{"formula": "tetragonal CuPd6Mn2", "sg": "#136", "xc": "r2SCAN", "total magnetic moment per formula unit [μB]": 0.00}
{"formula": "weberite-type CrCuNa2F7", "sg": "#74", "xc": "r2SCAN", "remark": "another spin order may be lower", "net magnetic moment per f.u. [μB]": 2.00}